First-principles data

## Co3IrO6 (cobalt iridium oxide) (R3)
r2SCAN+U results
conventional cell volume (hexagonal axes): 298.5 Å³
number of atoms in the cell: 30
volume per atom: 9.950 Å³

## Pd2Mg21Ca11Li2O36 (Cm)
PBE0 results
conventional cell volume (144 atoms): 1538 Å³
volume per atom: 10.68 Å³

## Zn3GeO4 (R3m)
rev-vdW-DF2 results
conventional cell volume (hexagonal axes, Z = 3): 298.9 Å³

## NbHfBaNaO6 (F-43m)
DFT (PBEsol) results
conventional cell volume: 532.6 Å³
number of atoms in the cell: 40